Compound  Symmetry  Functional  Remark  Result
SrNiSnSi  Pm  r2SCAN  -  unit cell volume 170.7 Å³; number of formula units Z 2
AgAsSeS  Cc  r2SCAN  -  unit cell volume (16 atoms) 364.5 Å³
Mg2PdAg  Fm-3m  r2SCAN  -  unit cell volume (16 atoms) 268.8 Å³; volume per atom 16.80 Å³
MgZrBi  P4/nmm  PBEsol  -  unit cell volume 143.0 Å³; number of atoms in the cell 6
SnSi3Ge4  P3m1  MS-PBEl  -  unit cell volume (8 atoms) 185.9 Å³
MgPbSe2  R3m  HSE06  -  unit cell volume (hexagonal axes, 12 atoms) 298.5 Å³; volume per atom 24.88 Å³
inverse perovskite potassium auride oxide  -  LDA  -  unit cell volume (Z = 1) 129.9 Å³
MnMo4  R-3m  HSE06  not the ground state; doubtful  unit cell volume (hexagonal axes, 15 atoms) 230.8 Å³
TaOs2In  Fm-3m  LDA  -  unit cell volume 251.3 Å³; number of atoms in the cell 16
Zr2Nb  P4/nmm  PBEsol  -  unit cell volume (Z = 2) 123.7 Å³
Ag2SbAsO6  Imma  r2SCAN  -  unit cell volume (40 atoms) 495.6 Å³; volume per atom 12.39 Å³
Zn2B2O5  C2/c  r2SCAN  -  unit cell volume 407.2 Å³; number of atoms in the cell 36
Pb2ZrSnO6  Fm-3m  PBE  -  unit cell volume (Z = 4) 573.5 Å³; volume per atom 14.34 Å³
Co2PdNi4  R-3m  PBEsol  -  unit cell volume (hexagonal axes, Z = 3) 234.0 Å³
Ag9InGaBi  P3m1  PBE  -  unit cell volume (12 atoms) 231.7 Å³
lutetia  Ia-3  PBEsol  -  unit cell volume (80 atoms) 1098 Å³; volume per atom 13.72 Å³
BaSn2S4  Pnma  r2SCAN+rVV10  -  unit cell volume 878.1 Å³; number of formula units Z 4
Co4HfNbSi4  Cmmm  MACE-MPA-0 (machine-learned potential)  -  unit cell volume (Z = 2) 260.1 Å³; volume per atom 13.01 Å³
Hf2NbSi  P4/mmm  HISS  -  unit cell volume (4 atoms) 74.22 Å³; volume per atom 18.55 Å³
Ba3As2S8  P-3m1  r2SCAN  -  unit cell volume (Z = 1) 351.6 Å³
Pt2Al  Fm-3m  HSE06  -  unit cell volume 191.5 Å³; number of formula units Z 4
C4H3OsO4P  Cc  HSE06+D3  -  unit cell volume (Z = 4) 773.9 Å³
BaAl2TiO6  R32  PBEsol  -  unit cell volume (hexagonal axes, Z = 3) 322.6 Å³
Sr4SeS3  Cmmm  r2SCAN  -  unit cell volume 454.4 Å³; number of formula units Z 2